Simulation summary

The 237Np Mössbauer spectrum of Rb3Bi3NpS8 in R-3m was studied in r2SCAN+rVV10, where its Np Mössbauer shift δ (w.r.t. NpAl2) equals -5 mm/s.
Within r2SCAN, 237Np Mössbauer spectroscopy of NpInBaBr6 in P-31c, #163 is found to have a Np Mössbauer shift δ (w.r.t. NpAl2) of 29 mm/s.
Within r2SCAN+rVV10, 237Np Mössbauer spectroscopy of NpHIBr in R3m, #160 is found to have a Np Mössbauer shift δ (w.r.t. NpAl2) of 29 mm/s.